{"compound": "Ba2PtAu3Sb4", "space_group": "P-4m2", "method": "r²SCAN+rVV10", "plasma frequency [eV]": 3.97, "RMS Fermi velocity [×10⁵ m/s]": 6.54, "bulk resistivity × electron mean free path [×10⁻¹⁶ Ω m²]": 21.8, "minimum plasma frequency [eV]": 2.40, "highest plasma frequency ω_p in any direction [eV]": 4.55, "ρλ product along the best axis [×10⁻¹⁶ Ω m²]": 17.0}